Calculated properties

Ta2BaNa2O7 in I4/mmm; r2SCAN meta-GGA; distance between the nearest tantalum and oxygen atoms 1.83 Å; distance between the nearest sodium and oxygen atoms 2.25 Å; distance between the nearest barium and oxygen atoms 2.82 Å
Hf4Ge2CN in P-3m1; r2SCAN meta-GGA; distance between the nearest hafnium and nitrogen atoms 2.25 Å; distance between the nearest hafnium and carbon atoms 2.27 Å; distance between the nearest hafnium and germanium atoms 2.82 Å